We ran r2SCAN+rVV10 on CH₅B₉Br₅Cs in P4/nmm, #129 and found that its field gradient Vzz (Cs) is -0.54 ×10²¹ V/m², its field gradient's asymmetry (Cs) is 0.00, its quadrupole coupling size (Cs) is 0.045 MHz, its highest NQR line (Cs) is 0.010 MHz, its field gradient Vzz (C) is -0.29 ×10²¹ V/m² and its field gradient's asymmetry (C) is 0.00.

We ran r²SCAN on Ti₃VIn₂N₂ in P3m1, #156 and found that its field gradient Vzz (V) is -0.52 ×10²¹ V/m², its field gradient's asymmetry (V) is 0.57, its quadrupole coupling size (V) is 0.650 MHz and its highest NQR line (V) is 0.134 MHz.

When Li₂SnGeSe₄ in Cm, #8 is calculated with r2SCAN+rVV10, the field gradient Vzz (Ge) is 2.47 ×10²¹ V/m², the field gradient's asymmetry (Ge) is 0.67, the quadrupole coupling size (Ge) is 11.7 MHz and the highest NQR line (Ge) is 1.88 MHz.

When Pt₇Ge₂B₂ in Cmmm, #65 is calculated with r²SCAN, the field gradient Vzz (Ge) is -7.16 ×10²¹ V/m², the field gradient's asymmetry (Ge) is 0.17, the quadrupole coupling size (Ge) is 33.9 MHz, the highest NQR line (Ge) is 5.64 MHz, the field gradient Vzz (B) is -0.29 ×10²¹ V/m² and the field gradient's asymmetry (B) is 0.46.